| compound | symmetry | case | method | remark | result |
|---|---|---|---|---|---|
| Ba2FeO3F | P4/nmm | - | r2SCAN+U | - | net spin moment 0.0 μB per atom |
| ordered Hf0.5Zr0.5O2 | No. 7 | Al–Ti defect pair (Al_Zr–Ti_Hf), ordered mixed crystal | DFT-HSE06 | the host may rearrange around Al_Zr–Ti_Hf(+2); the host may rearrange around Al_Zr(+1); the host may rearrange around Ti_Hf(+2) | binding energy of the complex (Fermi level at the host's own trapped hole's level, positive means attraction) 0.06 eV |
| R-3m NaN3(11-20) on P63/mmc MoSe2(0001), fit 2 | - | - | r2SCAN+rVV10 with HSE06 band edges | - | band offset VBM(NaN3) − VBM(MoSe2) -0.499 eV; band offset CBM(NaN3) − CBM(MoSe2) 3.34 eV |
| ordered Sn0.1Ge0.3Si0.6 | No. 160 | (0001) in-plane biaxial strain of +2.4% | DFT-r2SCAN | - | lowest zone-center optical phonon frequency (negative if imaginary) 51.75 1/cm |